MS-B86bl run on monoclinic Y2ZrScSn4 (space group Cm, No. 8) finished: density of states within about 0.4 eV of the Fermi level = 0.497 states/eV per atom
r2SCAN run on tetragonal LaCuPF (space group P4/nmm, No. 129) finished: bulk modulus = 112 GPa